{"formula": "tetragonal AgHg₂AlSe₄", "sg": "I4̄2m", "xc": "CAM-B3LYP", "unit cell volume (16 atoms) [Å³]": 436.7}
{"formula": "tetragonal Ce₄GePo₃", "sg": "I4/mmm", "xc": "r²SCAN+rVV10", "volume of the conventional unit cell [Å³]": 542.7, "number of atoms in the cell": 16}
{"formula": "hexagonal NdPtSb", "sg": "P6₃mc", "xc": "GGA-PBE", "volume of the conventional unit cell [Å³]": 147.4, "number of atoms in the cell": 6}
{"formula": "CoPt3O6", "sg": "Cmmm", "xc": "MS1", "remark": "not the ground state", "unit cell volume (Z = 2) [Å³]": 224.5}
{"formula": "tetragonal CuAu₂NbSe₄", "sg": "P4̄2m", "xc": "r²SCAN+rVV10", "cell volume V (8 atoms) [Å³]": 201.4}
{"formula": "orthorhombic Zn₃Se₂S", "sg": "Cmc2₁", "xc": "r²SCAN", "conventional cell volume (Z = 4) [Å³]": 519.2}
{"formula": "trigonal GaAl₃N₃As", "sg": "P3m1", "xc": "N12", "unit-cell volume [Å³]": 100.5, "number of atoms in the cell": 8}
{"formula": "tetragonal Mn₃Pd", "sg": "P4/mmm", "xc": "r²SCAN", "volume of the unit cell (12 atoms) [Å³]": 177.5}
{"formula": "tetragonal SnSiGe₂", "sg": "P4̄m2", "xc": "AM05", "volume of the conventional unit cell [Å³]": 99.77, "number of formula units Z": 1, "volume per atom [Å³]": 24.94}
{"formula": "rhombohedral FePd₃", "sg": "R3̄m", "xc": "r²SCAN", "unit-cell volume (hexagonal axes, 36 atoms) [Å³]": 518.4}
{"formula": "trigonal In₃GaN₄", "sg": "P3m1", "xc": "DFT-LDA", "unit cell volume [Å³]": 114.0, "number of formula units Z": 1, "volume per atom [Å³]": 14.25}
{"formula": "PtNi7", "sg": "Cmmm", "xc": "MEAM (force field)", "unit cell volume (Z = 2) [Å³]": 183.1, "volume per atom [Å³]": 11.44}
{"formula": "Ni2CuSn4", "sg": "R-3m", "xc": "GGA-PBEsol", "conventional cell volume (hexagonal axes, Z = 3) [Å³]": 386.0}
{"formula": "wurtzite InP", "xc": "r²SCAN", "unit cell volume [Å³]": 102.6, "number of formula units Z": 2}
{"formula": "Au", "xc": "WC", "volume of the unit cell (4 atoms) [Å³]": 69.68}
{"formula": "Hf2Zr2O", "sg": "P-3m1", "xc": "r²SCAN-L", "unit-cell volume (Z = 1) [Å³]": 93.49, "volume per atom [Å³]": 18.70}
{"formula": "cubic NdMnO₃", "sg": "Pm3̄m", "xc": "MACE-MPA-0 (machine-learned potential)", "remark": "not the ground state", "unit cell volume [Å³]": 60.07, "number of formula units Z": 1}
{"formula": "monoclinic Zr₅NbC₅", "sg": "C2/m", "xc": "GGA-PBEsol", "unit-cell volume (22 atoms) [Å³]": 296.3}
{"formula": "LiLuC2O6", "sg": "R-3", "xc": "SevenNet-0 (machine-learned potential)", "unit cell volume (hexagonal axes) [Å³]": 323.8, "number of formula units Z": 3}
{"formula": "rhombohedral Sc₂InTe", "sg": "R3m", "xc": "r²SCAN", "unit cell volume (hexagonal axes, Z = 3) [Å³]": 306.1}
{"formula": "triclinic CrZr₃₁O₁₅N₃₃", "sg": "P1", "xc": "r²SCAN", "unit cell volume (80 atoms) [Å³]": 1039}
{"formula": "Zr8Cr", "sg": "I4/mmm", "xc": "r²SCAN", "unit cell volume (Z = 2) [Å³]": 391.9}
{"formula": "La3Bi2S", "sg": "P-3m1", "xc": "r²SCAN", "unit cell volume (Z = 1) [Å³]": 197.1}
{"formula": "ZnNbF6", "sg": "Immm", "xc": "PET-MAD-S 1.6 (machine-learned potential)", "unit cell volume (Z = 2) [Å³]": 254.2}
{"formula": "Zn3AsSb", "sg": "Pm-3m", "xc": "SevenNet-0 (machine-learned potential)", "unit-cell volume (5 atoms) [Å³]": 114.9, "volume per atom [Å³]": 22.97}
{"formula": "hexagonal PtCo₄In", "sg": "P6̄m2", "xc": "MACE-MPA-0 (machine-learned potential)", "conventional cell volume (Z = 1) [Å³]": 80.65, "volume per atom [Å³]": 13.44}
{"formula": "TiAl3-type TaGa₃", "xc": "GGA-PBEsol", "volume of the unit cell (8 atoms) [Å³]": 123.1}
{"formula": "Sc2NbGaC", "sg": "P4/mmm", "xc": "BEEF-vdW", "volume of the unit cell [Å³]": 85.00, "number of atoms in the cell": 5, "volume per atom [Å³]": 17.00}
{"formula": "cubic Laves phase SrRh₂", "xc": "revPBE", "unit cell volume (Z = 8) [Å³]": 480.1}
{"formula": "tetragonal Cd₂TeSe", "sg": "P4̄m2", "xc": "PBE+D3(BJ)", "unit cell volume [Å³]": 127.9, "number of formula units Z": 1, "volume per atom [Å³]": 31.97}
{"formula": "hexagonal GaAs", "sg": "P6₃/mmc", "xc": "GFN1-xTB (tight binding)", "conventional cell volume (Z = 2) [Å³]": 79.25, "volume per atom [Å³]": 19.81}
{"formula": "tetragonal Ti₅Co₄Cu", "sg": "P4/mmm", "xc": "EAM (force field)", "cell volume V (Z = 1) [Å³]": 142.9}